Calculated properties

GaP; AMSET without the carriers' screening of phonons (r2SCAN's bands fitted to HSE06's, with spin-orbit coupling); share of polar phonons in the pure crystal's scattering of electrons at 600 K 75 %; ratio of the best axis's peak power factor with electrons at 600 K by AMSET to the worst axis's at that doping 1.0; peak power factor with electrons at 600 K by AMSET along the best axis 59.4 μW/(cm K²); conductivity with 10¹⁹ electrons per cm³ at 600 K by AMSET 114 S/cm; mobility with 10¹⁹ electrons per cm³ at 600 K by AMSET 71 cm²/(V s)
Ru2SeS3 (space group P2_1, no. 4); AMSET without the carriers' screening of phonons (r2SCAN's bands fitted to HSE06's, with spin-orbit coupling); share of polar phonons in the pure crystal's scattering of electrons at 600 K 99 %; ratio of the best axis's peak power factor with electrons at 600 K by AMSET to the worst axis's at that doping 1.0; peak power factor with electrons at 600 K by AMSET along the best axis 21.3 μW/(cm K²); conductivity with 10¹⁹ electrons per cm³ at 600 K by AMSET 212 S/cm; mobility with 10¹⁹ electrons per cm³ at 600 K by AMSET 133 cm²/(V s)
Zn5Te4S (space group Imm2, no. 44); AMSET without the carriers' screening of phonons (r2SCAN's bands fitted to HSE06's, with spin-orbit coupling); share of polar phonons in the pure crystal's scattering of electrons at 600 K 96 %; ratio of the best axis's peak power factor with electrons at 600 K by AMSET to the worst axis's at that doping 1.3; peak power factor with electrons at 600 K by AMSET along the best axis 5.2 μW/(cm K²); conductivity with 10¹⁹ electrons per cm³ at 600 K by AMSET 171 S/cm; mobility with 10¹⁹ electrons per cm³ at 600 K by AMSET 107 cm²/(V s)